First-principles data

According to r2SCAN, the InMn6Sb(11-20) surface (P-6m2) has an E_surf of 1.04 J/m2.
At the r2SCAN level, the IrNiTa(012) surface (Pnma) (spin polarization neglected) shows an E_surf of 2.62 J/m2.
At the r2SCAN+U level, the PdMnTeO6(10-12) surface (P-31c) (terminated by 2 O, with 2 O and PdTe beneath) shows an E_surf of 1.08 J/m2.
According to r2SCAN, the (11-21) surface of Hf6BSb2 (P-62m) has an E_surf of 1.84 J/m2.
According to r2SCAN+SOC, the Zn2HgMg2Se5(100) surface (I-4m2) (thickness t = 6.2 Å) (remark: doubtful: it includes the strain energy of another functional's geometry) has an E_surf of 0.44 J/m2.
According to r2SCAN, the (001) surface of InNiO3 (Pnma) (10.2 Å film) has an E_surf of 1.51 J/m2.
According to r2SCAN+U, the (0001) surface of Tl4Ni3PdO14 (R-3m) (no spin) (remark: may be polar) has an E_surf of 1.23 J/m2.
At the r2SCAN level, the (101) surface of Sc2PdAl (P4/mmm) shows an E_surf of 1.52 J/m2.
At the r2SCAN level, the (121) surface of perovskite CaZrS3 (Pnma) shows an E_surf of 0.67 J/m2.
According to r2SCAN+rVV10, the Bi2Mg5Te2(118) surface (P4_2/nmc) has an E_surf of 0.49 J/m2.
At the r2SCAN+rVV10 level, the Th2LaSb3Te(20-1) surface (Cc) (remark: may be polar) shows an E_surf of 1.02 J/m2.
According to r2SCAN+rVV10, the CsBr2Cl5(01-2) surface (P-1) has an E_surf of 0.19 J/m2.
According to r2SCAN, the (321) surface of Si27As4 (I-43m) (remark: perhaps lowered by a distortion) has an E_surf of 1.51 J/m2.
At the r2SCAN level, the Pb2Fe(110) surface (I4/mcm) shows an E_surf of 0.45 J/m2.
According to r2SCAN, the Be2CaAs2(0001) surface (P-3m1) (Be-terminated, with As beneath) has an E_surf of 0.56 J/m2.
According to r2SCAN, the Ca2Sr2BaGe2N6(132) surface (C2/m) has an E_surf of 0.94 J/m2.
Experimentally, Ti (P63/mmc) has a mean surface energy of 1.7 J/m². According to r2SCAN, the hexagonal close-packed Ti(10-11) surface has an E_surf of 2.12 J/m2.
According to r2SCAN+rVV10, the AlNa3As2(141) surface (Ibam) has an E_surf of 0.56 J/m2.
According to r2SCAN, the (10-10) surface of K3Ta3Si2O13 (P-62m) has an E_surf of 1.06 J/m2.
At the r2SCAN level, the SnAl2La2(201) surface (P4/mbm) shows an E_surf of 0.86 J/m2.
At the r2SCAN+rVV10 level, the Ga4SrO7(31-1) surface (C2/c) shows an E_surf of 1.23 J/m2.
According to r2SCAN, the Rh2ZrY(110) surface (Fm-3m) has an E_surf of 1.23 J/m2.
According to PBEsol, the ilmenite-type MnNaCl3(0001) surface (thickness t = 12.3 Å) has an E_surf of 0.09 J/m2.
According to WC, the Ru5Nb(100) surface (Cmmm) (thickness t = 7.6 Å) (remark: doubtful: it includes the strain energy of another functional's geometry) has an E_surf of 3.23 J/m2.